First-principles data

Compound, Space group, Functional, Remark, Result
Ag4SnP10, R3m, HSE06 with spin–orbit coupling, -, "σ/τ (undoped, 300 K) 0.61 ×10¹⁸ per Ω m s; σ/τ (undoped, 600 K) 1.6 ×10¹⁸ per Ω m s; σ/τ (undoped, 900 K) 2.9 ×10¹⁸ per Ω m s"
monoclinic In3AsTe3, Cm, HSE06 with spin–orbit coupling, -, intrinsic conductivity per relaxation time σ/τ at 300 K along the least conductive axis 0.00047 ×10¹⁸ per Ω m s; intrinsic conductivity per relaxation time σ/τ at 600 K along the least conductive axis 0.054 ×10¹⁸ per Ω m s; intrinsic conductivity per relaxation time σ/τ at 900 K along the least conductive axis 0.32 ×10¹⁸ per Ω m s
monoclinic LaBiS3, P21/m, HSE06 with spin–orbit coupling, -, intrinsic electrical conductivity in the most conductive direction divided by the relaxation time at 900 K 0.0040 ×10¹⁸ per Ω m s; undoped electrical conductivity over relaxation time along the second principal axis at 900 K 0.0015 ×10¹⁸ per Ω m s; intrinsic conductivity per relaxation time σ/τ at 900 K along the least conductive axis 0.00084 ×10¹⁸ per Ω m s
wurtzstannite Cu2ZnSnS4, -, HSE06 with spin–orbit coupling, -, "σ/τ (undoped, 900 K) 0.0028 ×10¹⁸ per Ω m s"
stannite Cu2ZnGeS4, I-42m, r2SCAN with spin–orbit coupling, "The undoped crystal's own electrons and holes change the coefficient by 10 μV/K or more up to 10¹⁹ per cm³ at 900 K, and the second set's often at heavier doping and lower temperature too. Those values hang on the gap, and on giving electrons and holes the same relaxation time. r2SCAN usually makes a gap too narrow. HSE06 gives these bands a gap of 1.64 eV", "σ/τ (undoped, 600 K) 0.0028 ×10¹⁸ per Ω m s; σ/τ (undoped, 900 K) 0.066 ×10¹⁸ per Ω m s"
YSc2N3, P-3m1, HSE06 with spin–orbit coupling, -, "σa/τ (undoped, 600 K) 0.0011 ×10¹⁸ per Ω m s; σa/τ (undoped, 900 K) 0.041 ×10¹⁸ per Ω m s; undoped conductivity σ along lattice vector c divided by scattering time τ at 600 K 0.0011 ×10¹⁸ per Ω m s; undoped conductivity σ along lattice vector c divided by scattering time τ at 900 K 0.042 ×10¹⁸ per Ω m s"
HfAl4C4, P-3m1, r2SCAN with spin–orbit coupling, "The undoped crystal's own electrons and holes change the coefficient by 10 μV/K or more up to 10²¹ per cm³ at 300 K, up to 10²¹ at 600 K and up to 10²¹ at 900 K, and the second set's often at heavier doping and lower temperature too. Those values, of which some even have their sign reversed, hang on the overlap, and on giving electrons and holes the same relaxation time. r2SCAN can close a real gap", "σa/τ (undoped, 300 K) 95 ×10¹⁸ per Ω m s; σa/τ (undoped, 600 K) 98 ×10¹⁸ per Ω m s; σa/τ (undoped, 900 K) 100 ×10¹⁸ per Ω m s"
tetragonal AgGa3As2Se2, P-4m2, r2SCAN with spin–orbit coupling, "The undoped crystal's own electrons and holes change the coefficient by 10 μV/K or more up to 10¹⁸ per cm³ at 600 K and up to 10¹⁹ at 900 K, and the second set's often at heavier doping and lower temperature too. Those values, of which some even have their sign reversed, hang on the gap, and on giving electrons and holes the same relaxation time. r2SCAN usually makes a gap too narrow. HSE06 gives these bands a gap of 0.87 eV", "σa/τ (undoped, 300 K) 0.00061 ×10¹⁸ per Ω m s; σa/τ (undoped, 600 K) 0.093 ×10¹⁸ per Ω m s; σa/τ (undoped, 900 K) 0.61 ×10¹⁸ per Ω m s; undoped conductivity σ along lattice vector c divided by scattering time τ at 300 K 0.00036 ×10¹⁸ per Ω m s; undoped conductivity σ along lattice vector c divided by scattering time τ at 600 K 0.057 ×10¹⁸ per Ω m s; undoped conductivity σ along lattice vector c divided by scattering time τ at 900 K 0.38 ×10¹⁸ per Ω m s"